HoK3Si2O7 in P6_3/mcm by r2SCAN => electron DOS effective mass 0.57 m_0, electron effective density of states (Nc) at room temperature 1.1e+19 cm⁻³, spacing of the two lowest CBs 0.54 eV, hole effective mass 2.2 m_0, hole density-of-states effective mass 2.5 m_0, valence band effective density of states Nv at room temperature 9.8e+19 cm⁻³
PbMnSn2Cl8 in P-1 by r2SCAN+U+rVV10 => electron DOS effective mass 3.6 m_0, electron effective density of states (Nc) at room temperature 1.7e+20 cm⁻³, energy distance to the next-lowest conduction band with the same spin orientation 0.01 eV, hole effective mass 1.8 m_0, hole density-of-states effective mass 2.5 m_0, valence band effective density of states Nv at room temperature 9.9e+19 cm⁻³
VBaO3 in P1 by r2SCAN+U => electron DOS effective mass 7.0 m_0, electron effective density of states (Nc) at room temperature 4.6e+20 cm⁻³, energy distance to the next-lowest conduction band with the same spin orientation 0.01 eV, hole effective mass 1.8 m_0, hole density-of-states effective mass 5.1 m_0, valence band effective density of states Nv at room temperature 2.9e+20 cm⁻³
SrCu2F6 in C2/m by r2SCAN => electron DOS effective mass 27 m_0, electron effective density of states (Nc) at room temperature 3.5e+21 cm⁻³, energy distance to the next-lowest conduction band with the same spin orientation 0.00 eV, hole effective mass 46 m_0, hole density-of-states effective mass 24 m_0, valence band effective density of states Nv at room temperature 2.9e+21 cm⁻³
C15H15NSe2 in P-1 by r2SCAN+rVV10 => electron DOS effective mass 2.9 m_0, electron effective density of states (Nc) at room temperature 1.2e+20 cm⁻³, spacing of the two lowest CBs 0.01 eV, hole effective mass 13 m_0, hole density-of-states effective mass 9.1 m_0, valence band effective density of states Nv at room temperature 6.9e+20 cm⁻³
ZnPtTeO6 in P42nm by r2SCAN => electron DOS effective mass 0.48 m_0, electron effective density of states (Nc) at room temperature 8.4e+18 cm⁻³, spacing of the two lowest CBs 0.40 eV, hole effective mass 5.0 m_0, hole density-of-states effective mass 5.9 m_0, valence band effective density of states Nv at room temperature 3.6e+20 cm⁻³
C3H7ClFN in P21/c by r2SCAN+rVV10 => electron DOS effective mass 4.0 m_0, electron effective density of states (Nc) at room temperature 2e+20 cm⁻³, spacing of the two lowest CBs 0.00 eV, hole effective mass 5.2 m_0, hole density-of-states effective mass 9.9 m_0, valence band effective density of states Nv at room temperature 7.8e+20 cm⁻³
PtRbCsS2 in Imm2 by r2SCAN+rVV10 => electron DOS effective mass 3.8 m_0, electron effective density of states (Nc) at room temperature 1.8e+20 cm⁻³, spacing of the two lowest CBs 1.54 eV, hole effective mass 1.2 m_0, hole density-of-states effective mass 1.4 m_0, valence band effective density of states Nv at room temperature 4e+19 cm⁻³
Ra2HIO6 in Cm by r2SCAN => electron DOS effective mass 0.55 m_0, electron effective density of states (Nc) at room temperature 1e+19 cm⁻³, spacing of the two lowest CBs 2.84 eV, hole effective mass 8.8 m_0, hole density-of-states effective mass 9.0 m_0, valence band effective density of states Nv at room temperature 6.8e+20 cm⁻³
MoWFe2Sr4O12 in P-1 by r2SCAN+U => electron DOS effective mass 2.8 m_0, electron effective density of states (Nc) at room temperature 1.2e+20 cm⁻³, energy distance to the next-lowest conduction band with the same spin orientation 0.47 eV, hole effective mass 1.9 m_0, hole density-of-states effective mass 5.2 m_0, valence band effective density of states Nv at room temperature 3e+20 cm⁻³
ScCe2Rb3Te6 in C2/m by r2SCAN+rVV10 => electron DOS effective mass 4.9 m_0, electron effective density of states (Nc) at room temperature 2.7e+20 cm⁻³, energy distance to the next-lowest conduction band with the same spin orientation 0.00 eV, hole density-of-states effective mass 29 m_0, valence band effective density of states Nv at room temperature 4e+21 cm⁻³, spacing between the uppermost valence band and the next one of like spin 0.73 eV
NbInRa2O6 in Fm-3m by r2SCAN => electron DOS effective mass 5.4 m_0, electron effective density of states (Nc) at room temperature 3.1e+20 cm⁻³, spacing of the two lowest CBs 0.27 eV, hole effective mass 2.4 m_0, hole density-of-states effective mass 10 m_0, valence band effective density of states Nv at room temperature 8.5e+20 cm⁻³
Sr3(BO3)2 in R-3c by r2SCAN => electron DOS effective mass 0.49 m_0, electron effective density of states (Nc) at room temperature 8.5e+18 cm⁻³, spacing of the two lowest CBs 1.06 eV, hole effective mass 2.8 m_0, hole density-of-states effective mass 5.7 m_0, valence band effective density of states Nv at room temperature 3.4e+20 cm⁻³
La2Ca3SrSb2O12 in P1 by r2SCAN => electron DOS effective mass 0.63 m_0, electron effective density of states (Nc) at room temperature 1.3e+19 cm⁻³, spacing of the two lowest CBs 0.20 eV, hole effective mass 5.4 m_0, hole density-of-states effective mass 6.6 m_0, valence band effective density of states Nv at room temperature 4.3e+20 cm⁻³
C26H38Ge2N4 in P-1 by r2SCAN+rVV10 => electron DOS effective mass 2.4 m_0, electron effective density of states (Nc) at room temperature 9.4e+19 cm⁻³, spacing of the two lowest CBs 0.03 eV, hole effective mass 3.0 m_0, hole density-of-states effective mass 3.0 m_0, valence band effective density of states Nv at room temperature 1.3e+20 cm⁻³
Na4Ag3BaF12 in Im-3 by r2SCAN => electron DOS effective mass 38 m_0, electron effective density of states (Nc) at room temperature 5.9e+21 cm⁻³, energy distance to the next-lowest conduction band with the same spin orientation 0.00 eV, energy of the opposite-spin conduction band minimum above the CBM 3.14 eV, hole density-of-states effective mass 44 m_0, valence band effective density of states Nv at room temperature 7.4e+21 cm⁻³